First-principles data

Compound & Space group & Theory & Remark & Result \\
\hline
Hf2Ta3Bi4 & Cm, No. 8 & PET-MAD-S 1.6 (machine-learned potential) & without LO-TO splitting & highest zone-center phonon frequency 171 cm⁻¹ \\
TiPd5Au4 & C2/m & r²SCAN & - & reflectance (450 nm) 59 %; reflectance (550 nm) 64 %; reflectance (633 nm) 69 %; reflectance (650 nm) 70 % \\